Cu2NiGeO4 (space group P2/m)
functional: DFT-HSE06
max. abs. magnetic moment per Ni atom (within atomic spheres): 1.69 Bohr magnetons

Ca2YNbO6 (space group C2/m, no. 12)
functional: DFT-r2SCAN
E(VB) − E(VB−1): 0.01 eV

LiBiTeI2 (space group P3m1, no. 156), (10-10) surface plane
functional: r²SCAN+rVV10
remark: perhaps lowered by a distortion
surface energy γ: 0.3 J/m²

Cu3(PO4)2 (space group P21/c, no. 14)
functional: DFT-HSE06
theoretical energy band gap: 3.6 eV

YRuRhGe2 (space group I-4m2)
functional: DFT-r2SCAN
C_abs/V of a small sphere in water (400–700 nm): 18 μm²/μm³
C_abs/V of a small sphere in water (700–1350 nm): 6.9 μm²/μm³

Rb4Au4SeS3 (space group Imm2)
functional: TASK
hole effective mass (harmonic mean over directions): 1.073 mₑ

TlWF6 (space group P-1)
functional: r²SCAN+U shifted to the HSE06 gap
theoretical onset–gap separation (E_onset − E_gap): 2.31 eV
photon energy hν at the 10 per micron onset of direct absorption: 5.06 eV
absorption coefficient at 589 nm from direct transitions: 0.35 per μm
limiting efficiency of a 0.5-micrometre-thick solar cell based on the direct absorption spectrum: 2.2 %

MgZnSi2O6 (space group C2/c, no. 15), (001) surface plane, 9.9-Å-thick slab
functional: HISS
theoretical smallest direct gap: 5.330 eV

BaMgAgAs2 (space group I-4m2, no. 119)
functional: DFT-r2SCAN
N(E_F): 0.45 per eV per atom

non-crystalline Al18.18O63.64Zr18.18, cobalt interstitial, ⟨…⟩ over sites
functional: DFT-HSE06
remark: this method failed its lab check; a learned potential made the glass
(3+/2+) thermodynamic transition level above the valence band edge: 1.09 eV
(3+/2+) thermodynamic transition level below the conduction band edge: 4.19 eV
(2+/+) thermodynamic transition level above the valence band edge: 3.39 eV
(2+/+) thermodynamic transition level below the conduction band edge: 1.88 eV

Pb (space group I4/mmm)
functional: DFT-r2SCAN
density of states N(E) averaged over approximately E_F ± 0.4 eV: 0.488 states/eV per atom
VRH shear modulus G: 10.49 GPa
VRH Young's modulus: 29.16 GPa
elastic stiffness coefficient c11: 60.80 GPa
elastic stiffness coefficient c12: 31.05 GPa
elastic stiffness coefficient c13: 41.26 GPa
experiment: Pb (Fm-3m): shear modulus = 5.5 GPa (typical value), Young's modulus = 16 GPa

amorphous Ge19Te73Se8
functional: r²SCAN+rVV10
remark: a learned potential made the glass
mass density (ρ): 5.31 g/cc